CuLa₂PS₅ (No. 46) by HISS -> cell volume V (Z = 4) 753.3 Å³
intermetallic CsIr₂Al₉ (No. 191) by DFT-r2SCAN -> unit cell volume 237.6 Å³, number of atoms in the cell 12